Calculations on Zr₂N₂S (space group #164) with r2SCAN + SOC (remark: The undoped crystal's own electrons and holes change the coefficient by 10 μV/K or more up to 10¹⁸ per cm³ at 900 K, and the second set's often at heavier doping and lower temperature too. Those values hang on the gap, and on giving electrons and holes the same relaxation time. r2SCAN usually makes a gap too narrow. HSE06 gives these bands a gap of 1.42 eV) yield an intrinsic carrier density at 600 K of 6.3e+15 cm^-3 and an intrinsic carrier density at 900 K of 2.2e+17 cm^-3.